Computed values

* tetragonal Cl in I4/mmm: HSE06 hybrid DFT calculated band gap 0.0 eV
* Ca2SnO4 in P42/ncm: HSE06 hybrid DFT calculated band gap 4.8 eV [observed: Ca2SnO4 (Pbam): band gap = 5.05 eV]
* tetragonal TlCuO in P4_1: HSE06 hybrid DFT calculated band gap 1.5 eV
* AgScNpSe4 in Imma: HSE06 hybrid DFT calculated band gap 1.8 eV
* La4Sn in Imma: r2SCAN meta-GGA calculated band gap 0.0 eV
* K4Ce3PmS8 in R-3m: HSE06 hybrid DFT (remark: 4f levels left out) calculated band gap 2.9 eV
* CrTeBr in P3m1: HSE06 hybrid DFT calculated band gap 1.0 eV
* monoclinic Bi6S2Te7 in C2/m: GW (G0W0 from r2SCAN) calculated band gap 0.7 eV
* rhombohedral ordered Ba0.5Ca0.5O in R-3m: HSE06 hybrid DFT calculated band gap 3.9 eV
* rhombohedral Fr2TlMo3F12 in R-3m: HSE06 hybrid DFT calculated band gap 3.3 eV
* tetragonal Cs2EuBr4 in I4/mmm: HSE06 hybrid DFT calculated band gap 3.0 eV
* ReMn2GeC in Cmcm: r2SCAN meta-GGA calculated band gap 0.0 eV